compound & symmetry & theory & result \\
\hline
CsAuZnTeSe & C2/m & PET-MAD-S 1.6 (machine-learned potential) & volume of the unit cell (20 atoms) 643.6 Å³ \\
TcO₂F₃ & P2₁/c & r2SCAN+rVV10 & volume of the unit cell (Z = 4) 309.4 Å³ \\
SrCaZr2O6 & Pmm2 & SevenNet-l3i5 (machine-learned potential) & volume of the unit cell 148.7 Å³; number of formula units Z 1 \\
Nb2WCo5Ni4 & Pmm2 & SevenNet-l3i5 (machine-learned potential) & volume of the unit cell 146.0 Å³; number of formula units Z 1 \\
Ca₂FeP₂O₈ & C2/m & PBE+U & volume of the unit cell (26 atoms) 352.3 Å³ \\
SrCaCdAsSb & Cmc2₁ & PBEsol & volume of the unit cell (20 atoms) 568.2 Å³ \\
TiTaRu₂ & Fm-3m & r²SCAN & volume of the unit cell (Z = 4) 242.0 Å³ \\
Ta₄Pd & P-1 & r²SCAN & volume of the unit cell 87.13 Å³; number of formula units Z 1; volume per atom 17.43 Å³ \\